ClO2F7 in C2 was studied in r²SCAN+rVV10, where its calculated Eg equals 3.7 eV.
K2HgSn in Cmcm was studied in r²SCAN+rVV10, where its calculated Eg equals 0.1 eV.